Computed values

[DFT-r2SCAN] MgPdAl (space group Pnma): net magnetic moment = 0.00 μB per formula unit
[r2SCAN+U] La16Ni7VO24F16 (space group P1, triclinic) (remark: the magnetic order is undecided): M_tot = 3.00 μB per formula unit
[DFT-r2SCAN] Lu2RuO5 (space group P42/m, tetragonal) (remark: the magnetic order is undecided): total spin moment per formula unit = 1.00 μB
[DFT-r2SCAN] NaSr2RhO6 (space group P21, monoclinic): total magnetic moment = 0.00 μB/formula unit
[DFT-r2SCAN] Sr3Zn5Al (space group P-62m, hexagonal): total spin moment = 0.00 μB per formula unit
[DFT-PBE] trimanganese tetraoxide (space group I41/amd, tetragonal) (remark: in its own antiferromagnetic order): total magnetic moment = 0.00 μB/formula unit
[DFT-r2SCAN] Ba6Sr21O26 (space group I4mm, tetragonal): total magnetic moment per formula unit = 0.00 μB
[r2SCANh] NaAu3Ga4S8 (space group Pbam, orthorhombic): total spin moment per formula unit = 0.00 μB
[DFT-r2SCAN] K2NaPuF8 (space group I4/mmm, tetragonal): total magnetic moment = 3.0 μB/formula unit
[DFT-r2SCAN] Zr4BN3 (space group Pm-3m, cubic): total spin moment = 0.00 μB/formula unit
[DFT-r2SCAN] Ti3Rh2Al (space group Fd-3m): net moment per formula unit = 0.00 μB
[DFT-PBEsol] FeNi2S4 (space group C2/m, monoclinic) (remark: doubtful: it relaxed to a cell whose proportions differ from the given one's by over 8%): total magnetic moment = 0.38 μB per formula unit
[DFT-PBEsol] Ba2CoSeO6 (space group Fm-3m, cubic) (remark: another spin order may be lower): magnetic moment = 3.19 μB per formula unit
[TASK] Co3Pd (space group Pmmn, orthorhombic) (remark: another spin order may be lower): magnetic moment per formula unit = 6.02 μB
[DFT-r2SCAN] MnNiZn2Ge2 (space group P-4m2, tetragonal): magnetic moment = 0.00 μB/formula unit
[r2SCAN+rVV10] ThSnTe (space group P4/nmm, tetragonal): magnetic moment per formula unit = 0.00 μB